Calculated properties

When SnSc2Te4 in F222, #22 is calculated with DFT (PBEsol) (remark: doubtful: it relaxed to a cell whose proportions differ from the given one's by over 8%), the volume of the unit cell is 839.3 Å³, the number of formula units Z is 4 and the volume per atom is 29.97 Å³.

When CePt in Cmcm, #63 is calculated with DFT (PBEsol), the volume of the unit cell is 179.6 Å³ and the number of formula units Z is 4.

We ran PBE+D4 on Ga2AlSbAs2 in Imm2, #44 and found that its volume of the unit cell is 299.0 Å³ and its number of atoms in the cell is 12.

We ran r2SCAN+U on NaGdTiO4 in Pnma and found that its volume of the unit cell is 409.6 Å³, its number of atoms in the cell is 28 and its volume per atom is 14.63 Å³.

When Ca3Zn3Cd in Imm2, #44 is calculated with hybrid DFT (HSE06), the volume of the unit cell is 369.5 Å³ and the number of atoms in the cell is 14.

We ran r2SCAN0 on BeHg2ZnTe4 in Pmm2, #25 and found that its volume of the unit cell is 237.5 Å³ and its number of formula units Z is 1.

When Nb2Ru in I4/mmm, #139 is calculated with DFT (PBEsol), the volume of the unit cell (Z = 2) is 96.81 Å³.

When In6P3SbAs2 in P31m, #157 is calculated with DFT (PBEsol), the volume of the unit cell (12 atoms) is 332.6 Å³ and the volume per atom is 27.71 Å³.

We ran DFT (r2SCAN) on Y4Al3GaO12 in P-1 and found that its volume of the unit cell is 207.9 Å³ and its number of formula units Z is 1.

We ran DFT (r2SCAN) on Ba4IrO6(O2) in P3121, #152 and found that its volume of the unit cell is 620.5 Å³ and its number of formula units Z is 3.

We ran r2SCAN+rVV10 on GaO (gallium(II) oxide) in Pbca, #61 and found that its volume of the unit cell (Z = 8) is 225.8 Å³.

We ran PET-OMat-S (machine-learned potential) on NbTa4Mo in P3m1, #156 and found that its volume of the unit cell is 106.7 Å³ and its number of atoms in the cell is 6.

When CaLaCoN2 in Pnma, #62 is calculated with DFT (r2SCAN), the volume of the unit cell (20 atoms) is 331.0 Å³ and the volume per atom is 16.55 Å³.

When Y2NiPd in Pmn21, #31 is calculated with DFT (r2SCAN), the volume of the unit cell is 169.8 Å³, the number of atoms in the cell is 8 and the volume per atom is 21.22 Å³.

When Zr4RuAlC2 in P-6m2, #187 is calculated with HSE12s, the volume of the unit cell (Z = 1) is 130.0 Å³.

We ran HISS on Zr2CrTi2Mn in Cmcm, #63 (remark: doubtful: it relaxed to a cell whose proportions differ from the given one's by over 8%) and found that its volume of the unit cell is 407.1 Å³ and its number of formula units Z is 4.